Calculated properties

potassium tantalum nitride KTaN₂ [No. 122] | r²SCAN with spin–orbit coupling | valence-band spin splitting 0.00 meV | conduction-band spin splitting 0.00 meV | coefficient α of the linear-in-k spin splitting in the conduction band 0.07 eV Å
yttrium bismuthide (YBi) [No. 221] | r2SCAN (remark: doubtful) | average Fermi velocity 3.359 10⁵ m/s